We ran r²SCAN+U on NaMn2O4 (space group C2/m) and found that its ρ_calc is 4.63 g/cc.
We ran r²SCAN on Ti2Mn3Fe (space group P63/mmc) and found that its ρ_calc is 6.65 g/cc, its cohesive energy (E_coh) is 4.05 eV per atom and its N(EF) is 0.70 per eV per atom.